Calculated properties

Within r2SCAN+U, Bi₂CoRuO₈ (bismuth cobalt ruthenium oxide) in Cmmm is found to have a volume of the unit cell (24 atoms) of 295.2 Å³. Within DFT-r2SCAN, PtCu3 in Fmmm is found to have a unit cell volume of 200.5 Å³ and a number of atoms in the cell of 16. Within r2SCAN+rVV10, LiClO₄·H₂O in P1 is found to have a cell volume V (Z = 1) of 120.0 Å³. Within SevenNet-l3i5 (machine-learned potential), LaLuS2 in R-3m is found to have a cell volume V (hexagonal axes) of 267.3 Å³ and a number of atoms in the cell of 12. ZnAsP in I2₁2₁2₁ was studied in AM05, where its unit cell volume (Z = 4) equals 233.3 Å³ and its volume per atom equals 19.44 Å³. Ag₃SnF₇ (silver tin fluoride) in Cm was studied in PBEsol+D3, where its unit-cell volume equals 304.7 Å³ and its number of atoms in the cell equals 22. Sr₆Au₃P (strontium gold phosphide) in P2₁/c was studied in DFT-r2SCAN, where its unit cell volume equals 708.8 Å³, its number of atoms in the cell equals 20 and its volume per atom equals 35.44 Å³. Nb₃PtS₈ (niobium platinum sulfide) in P3̄m1 was studied in GFN1-xTB (tight binding), where its volume of the conventional unit cell equals 185.3 Å³ and its number of formula units Z equals 1. LaLu₅Sc₂O₁₂ (lanthanum lutetium scandium oxide) in Cm was studied in DFT-PBEsol, where its unit cell volume equals 527.2 Å³ and its number of atoms in the cell equals 40. Within DFT-PBE, Rb2Pd3S4 in Fmmm is found to have a cell volume V (Z = 4) of 934.1 Å³. Within rVV10, SnGeO₂ in Pmn2₁ is found to have a volume of the conventional unit cell of 149.5 Å³ and a number of atoms in the cell of 8. NaAu₂N (sodium gold nitride) in P4/mmm was studied in SevenNet-l3i5 (machine-learned potential), where its unit cell volume (Z = 1) equals 84.98 Å³. Al₅GaP₃As₃ in P3m1 was studied in DFT (LDA), where its unit cell volume equals 253.2 Å³, its number of atoms in the cell equals 12 and its volume per atom equals 21.10 Å³. Within r2SCAN+D3(BJ)+SOC, FrKNaAs (francium potassium sodium arsenide) in P3̄m1 (remark: doubtful: it relaxed to a cell whose proportions differ from the given one's by over 8%) is found to have a unit-cell volume of 300.0 Å³, a number of atoms in the cell of 8 and a volume per atom of 37.50 Å³. CuBi2VO6 in C2/m was studied in DFT-HSE06 (remark: doubtful: a missing or small moment may come from starting with too little spin, or none), where its unit cell volume (Z = 2) equals 251.5 Å³ and its volume per atom equals 12.57 Å³. Within DFT-r2SCAN, Pb2Sn2SeS3 in Cmmm is found to have a unit-cell volume of 420.8 Å³ and a number of formula units Z of 2.